{"formula": "Ag3La3Sb4", "sg": "I-43d, no. 220", "xc": "r2SCAN+rVV10", "electron band mass [m0]": 0.33}
{"formula": "In2MgSe2S2", "sg": "C2, no. 5", "xc": "MS2", "electron band mass [m0]": 0.20}
{"formula": "Ra2InNbO6", "sg": "Fm-3m", "xc": "r2SCAN meta-GGA", "electron band mass [m0]": 2.40}
{"formula": "NpCd2CuO6", "sg": "C2/m, no. 12", "xc": "r2SCAN meta-GGA", "electron band mass [m0]": 2.70}
{"formula": "Ag2HgGeSe3S", "sg": "Cm", "xc": "r2SCAN+rVV10", "electron band mass [m0]": 0.11}
{"formula": "chalcopyrite copper gallium telluride", "case": "+3% [100] uniaxial strain", "xc": "TASK", "electron band mass [m0]": 0.11}
{"formula": "Tl2CsI3", "sg": "P-3m1, no. 164", "xc": "TM", "electron band mass [m0]": 0.41}
{"formula": "C9H14AgN3O5", "sg": "P-1, no. 2", "xc": "r2SCAN+rVV10", "electron band mass [m0]": 17.00}
{"formula": "PtSnHfS6", "sg": "P3m1, no. 156", "xc": "r2SCAN+D3(BJ)", "electron band mass [m0]": 0.53}
{"formula": "LiCsTe", "sg": "P-6m2, no. 187", "xc": "DFT-LDA", "electron band mass [m0]": 0.27}
{"formula": "CsTbCdCl6", "sg": "P312", "xc": "r2SCAN+rVV10", "electron band mass [m0]": 0.85}
{"formula": "double perovskite MgBa2TeO6", "xc": "v2-sregTM", "electron band mass [m0]": 0.35}
{"formula": "AlAgFr2Cl6", "sg": "Fm-3m, no. 225", "xc": "r2SCAN+rVV10", "electron band mass [m0]": 0.34}
{"formula": "CsZn2(BO3)F2", "sg": "R32", "xc": "r2SCAN meta-GGA", "electron band mass [m0]": 0.54}
{"formula": "C7H6CdN4S2", "sg": "P2_1/c, no. 14", "xc": "r2SCAN+rVV10", "electron band mass [m0]": 13.00}
{"formula": "Rb3LiTi7O16", "sg": "P1", "xc": "r2SCAN meta-GGA", "electron band mass [m0]": 2.60}
{"formula": "ordered In0.75Ga0.25Sb", "sg": "P-43m, no. 215", "xc": "r2SCAN+rVV10", "electron band mass [m0]": 0.02}
{"formula": "ZnMg3Na2Rb2As4", "sg": "Fmm2, no. 42", "xc": "r2SCAN meta-GGA", "electron band mass [m0]": 0.15}
{"formula": "Zn4SSe2Te", "sg": "P-4m2, no. 115", "xc": "TASK", "electron band mass [m0]": 0.18}
{"formula": "Bi3GdO4Cl4", "sg": "Pmm2, no. 25", "xc": "r2SCAN+rVV10", "electron band mass [m0]": 0.35}
{"formula": "Zn3B4O9", "sg": "Cmm2", "xc": "r2SCAN meta-GGA", "electron band mass [m0]": 0.46}
{"formula": "InTaO4", "sg": "Cmc21", "xc": "r2SCAN meta-GGA", "electron band mass [m0]": 0.49}
{"formula": "Na3IO4", "sg": "Pmn2_1, no. 31", "xc": "r2SCAN meta-GGA", "electron band mass [m0]": 0.83}
{"formula": "IrBrF2", "sg": "C2/m", "xc": "r2SCAN+rVV10", "electron band mass [m0]": 1.30}